* ZrTi3NbN5 (space group R3m), neutral Zr-on-Ti antisite (site 1 of 3), 40-atom cell: r2SCAN meta-GGA density of states within about 0.4 eV of the Fermi level 0.379 states/eV per atom
* Y₂Ni₂B₂CN (space group #99): r2SCAN meta-GGA field gradient Vzz (Ni) 2.69 ×10²¹ V/m², field gradient's asymmetry (Ni) 0.07, quadrupole coupling size (Ni) 10.5 MHz, highest NQR line (Ni) 5.27 MHz, field gradient Vzz (C) -1.71 ×10²¹ V/m², field gradient's asymmetry (C) 0.00
* orthorhombic Fe₃B, at a temperature of 300 K: r2SCAN meta-GGA cubic forces at classical thermal displacements percent of harmonic 14, four phonon percent of heat carrying phonons scattering 7, tunnelling percent of conductivity 2
* V₂MnNiIr₂Al₂ (space group #115): r2SCAN meta-GGA mean Bader basin volume (V) 9.5 Å³, mean Bader basin volume (Mn) 12.5 Å³, mean Bader basin volume (Ni) 13.8 Å³, mean Bader basin volume (Ir) 24.9 Å³, mean Bader basin volume (Al) 5.5 Å³
* PrRhSn (space group #189): r2SCAN meta-GGA highest phonon frequency 190 cm-1, mean phonon frequency 112 cm-1, Debye temperature of the mean phonon frequency 215 K, widest phonon gap 20 cm-1, zero point energy 20.8 meV/atom, isochoric specific heat at 298 K 0.201 J/(g K)
* HfPN3 (space group C2/c), electrons: HSE06 + spin-orbit coupling Seebeck coefficient at 900 K (doping 1e+18 per cm³) -710 μV/K, Seebeck coefficient at 900 K (doping 1e+19 per cm³) -512 μV/K, Seebeck coefficient at 900 K (doping 1e+20 per cm³) -313 μV/K, Seebeck coefficient at 900 K (doping 1e+21 per cm³) -117 μV/K
* Eu3GaO6 (space group Cmc21): r2SCAN meta-GGA vibrational free energy (50 K) 56 meV/atom, vibrational free energy (100 K) 54 meV/atom, vibrational free energy (200 K) 43 meV/atom, vibrational free energy (298 K) 23 meV/atom, vibrational free energy (600 K) -75 meV/atom, vibrational free energy (1000 K) -261 meV/atom
* Ba₂FeSbO₆ (space group #225): r2SCAN+U volume 13 Å³ per atom
* La₄Sb₃S (space group #13): r2SCAN+rVV10 plasma frequency 3.03 eV, rms Fermi velocity 6.29 ×10⁵ m/s, resistivity times mean free path 34.0 ×10⁻¹⁶ Ω m², lowest plasma frequency 2.93 eV, highest plasma frequency 3.19 eV, resistivity times mean free path along best axis 31.5 ×10⁻¹⁶ Ω m²
* Ba₃Ti₂MnO₉ (space group #164), neutral barium-site vacancy (site 2 of 2), 30-atom host supercell, chemical potentials taken from the elemental phases: BLYP (remark: doubtful: it includes the strain energy of another functional's geometry) formation energy 8.0 eV
* KCaCrO₄ (space group #11): r2SCAN+U field gradient Vzz (K) -1.36 ×10²¹ V/m², field gradient's asymmetry (K) 0.17, quadrupole coupling size (K) 1.99 MHz, highest NQR line (K) 0.999 MHz, field gradient Vzz (Ca) 1.95 ×10²¹ V/m², field gradient's asymmetry (Ca) 0.58
* Sc2HfNi (space group Cmcm): r2SCAN meta-GGA width of hyperbolic range 0.00 eV, mean interband ε2 from 800 to 2500 nm 35